Calculations on Ga3Mo2Se7 (space group P-6) with r²SCAN+rVV10 with the gap of HSE06, with independent particles yield a largest principal refractive index at 1550 nm of 3.24.